First-principles data

r2SCAN predicts that neutral Au on the Ga site (site 1 of 2) in Au1 Ga3 V12 (space group Pmmm, No. 47) (32-atom simulation cell) has an average outward breathing displacement of the defect's nearest neighbours of 0.059 angstrom and a maximum atomic displacement in the host lattice of 0.079 angstrom.
r2SCAN predicts that the neutral I vacancy in Cs2 I6 Na1 V1 (space group P-3m1, No. 164) (30-atom simulation cell) has an average outward breathing displacement of the defect's nearest neighbours of 0.232 angstrom and a maximum atomic displacement in the host lattice of 0.310 angstrom.
r2SCAN gives the neutral La vacancy (5-fold site) in As3 La8 N1 P3 (space group R-3m, No. 166) (30-atom simulation cell) an average outward breathing displacement of the defect's nearest neighbours of 0.159 angstrom and a maximum atomic displacement in the host lattice of 0.417 angstrom.
r2SCAN gives the neutral Si vacancy (site 1 of 4) in Ge8 Si7 Sn1 (space group P-42m, No. 111) (32-atom simulation cell) an average outward breathing displacement of the defect's nearest neighbours of -0.178 angstrom and a maximum atomic displacement in the host lattice of 0.331 angstrom.
r2SCAN gives neutral Au on the Sb site in Au1 K1 Rb1 Sb1 (space group Ama2, No. 40) (32-atom simulation cell) an average outward breathing displacement of the defect's nearest neighbours of -0.048 angstrom and a maximum atomic displacement in the host lattice of 0.788 angstrom.
r2SCAN gives neutral Pd on the Sb site (10-fold site) in Pd4 Sb4 Sr3 (space group Pmmm, No. 47) (33-atom simulation cell) an average outward breathing displacement of the defect's nearest neighbours of -0.038 angstrom and a maximum atomic displacement in the host lattice of 0.192 angstrom.
r2SCAN+D3(BJ) predicts that the neutral Ga vacancy (site 1 of 4) in Ga4 S1 Se3 (space group Pmn2₁, No. 31) (32-atom simulation cell) has an average outward breathing displacement of the defect's nearest neighbours of -0.247 angstrom and a maximum atomic displacement in the host lattice of 1.312 angstrom.
r2SCAN gives a neutral O vacancy (next to 1 Ca and 3 In) in CaInO2Cl (space group C2/m) (30-atom cell) an average outward breathing displacement of the defect's nearest neighbours of -0.053 angstrom and a maximum atomic displacement in the host lattice of 0.189 angstrom.
r2SCAN+rVV10 predicts that a neutral Mo-on-Nb antisite (site 2 of 2) in ZrNb2MoS8 (space group P3m1) (36-atom cell) has an average outward breathing displacement of the defect's nearest neighbours of -0.051 angstrom and a maximum atomic displacement in the host lattice of 0.051 angstrom.
r2SCAN gives the neutral La vacancy (site 1 of 3) in Ca3 La5 (space group P4/mmm, No. 123) (32-atom simulation cell) an average outward breathing displacement of the defect's nearest neighbours of -0.068 angstrom and a maximum atomic displacement in the host lattice of 1.159 angstrom.
r2SCAN gives the neutral Pt vacancy (next to 3 La and 6 Sn) in La1 Pt1 Sn1 (space group P31m, No. 157) (27-atom simulation cell) an average outward breathing displacement of the defect's nearest neighbours of -0.041 angstrom and a maximum atomic displacement in the host lattice of 0.155 angstrom.
r2SCAN predicts that a neutral As vacancy (site 7 of 8) in In5Al3As8 (space group Cm) (32-atom cell) has an average outward breathing displacement of the defect's nearest neighbours of -0.188 angstrom and a maximum atomic displacement in the host lattice of 0.684 angstrom.
r2SCAN predicts that the neutral Pd vacancy in Li2 Pd1 Sb1 (space group F-43m, No. 216) (32-atom simulation cell) has an average outward breathing displacement of the defect's nearest neighbours of -0.052 angstrom and a maximum atomic displacement in the host lattice of 0.117 angstrom.
r2SCAN gives the neutral In vacancy (site 5 of 8) in As3 In8 P1 Sb4 (space group Pm, No. 6) (32-atom simulation cell) an average outward breathing displacement of the defect's nearest neighbours of -0.654 angstrom and a maximum atomic displacement in the host lattice of 2.394 angstrom.
HSE06 gives a neutral Na vacancy (site 1 of 2) in Na2SrSnCl6 (space group R3) (30-atom cell) an average outward breathing displacement of the defect's nearest neighbours of 0.130 angstrom and a maximum atomic displacement in the host lattice of 0.372 angstrom.
r2SCAN predicts that the neutral N vacancy in Ga1 N1 Zr2 (space group R3m, No. 160) (28-atom simulation cell) has an average outward breathing displacement of the defect's nearest neighbours of 0.044 angstrom and a maximum atomic displacement in the host lattice of 0.060 angstrom.
r2SCAN gives neutral Hf on the Sb site in Hf6 Sb2 V1 (space group P31m, No. 157) (27-atom simulation cell) an average outward breathing displacement of the defect's nearest neighbours of -0.005 angstrom and a maximum atomic displacement in the host lattice of 0.225 angstrom.
r2SCAN predicts that the neutral Cu vacancy (site 3 of 3) in Al8 Cu3 Ru1 (space group C222, No. 21) (36-atom simulation cell) has an average outward breathing displacement of the defect's nearest neighbours of -0.038 angstrom and a maximum atomic displacement in the host lattice of 0.065 angstrom.
r2SCAN gives neutral Ti on the Al site (next to 4 Al, 4 Nb and 4 Ti) in Al4 Nb1 Ru1 Ti2 (space group Pmmm, No. 47) (32-atom simulation cell) an average outward breathing displacement of the defect's nearest neighbours of 0.009 angstrom and a maximum atomic displacement in the host lattice of 0.087 angstrom.
r2SCAN gives neutral P on the In site (site 2 of 6) in As1 In6 N4 P1 (space group P3m1, No. 156) (36-atom simulation cell) an average outward breathing displacement of the defect's nearest neighbours of -0.636 angstrom and a maximum atomic displacement in the host lattice of 0.829 angstrom.
r2SCAN predicts that the neutral Mo vacancy (14-fold site) in Cr3 Mo4 (space group P6/mmm, No. 191) (28-atom simulation cell) has an average outward breathing displacement of the defect's nearest neighbours of -0.047 angstrom and a maximum atomic displacement in the host lattice of 0.331 angstrom.
r2SCAN predicts that the neutral Ag vacancy (site 1 of 4) in Ag5 Al3 (space group P-4m2, No. 115) (32-atom simulation cell) has an average outward breathing displacement of the defect's nearest neighbours of -0.053 angstrom and a maximum atomic displacement in the host lattice of 0.088 angstrom.
r2SCAN+D3(BJ) gives the neutral Pt vacancy (site 2 of 3) in Pt3 Se10 Sn1 Zr1 (space group P3m1, No. 156) (45-atom simulation cell) an average outward breathing displacement of the defect's nearest neighbours of 0.065 angstrom and a maximum atomic displacement in the host lattice of 0.181 angstrom.
PBEsol predicts that neutral Fe on the Al site (12-fold site) in Al8 Fe4 Zr1 (space group I4/mmm, No. 139) (26-atom simulation cell) has an average outward breathing displacement of the defect's nearest neighbours of -0.042 angstrom and a maximum atomic displacement in the host lattice of 0.137 angstrom.